DFT results

r2SCAN+SOC gives HgPb2Sn2Te5 (Imm2, no. 44) (remark: doubtful: it includes the strain energy of another functional's geometry) an E_form of -0.27 eV per atom.
DFT (r2SCAN) predicts that YZnIn2 (P4/mmm, no. 123) has an E_form of -0.46 eV per atom.
MACE-MPA-0 (machine-learned potential) gives NaLiMnBr2Cl2 (Pm, no. 6) an E_form of -1.51 eV per atom.
DFT (r2SCAN) predicts that La2Ir4AsP3 (P-4m2, no. 115) has an E_form of -1.04 eV per atom.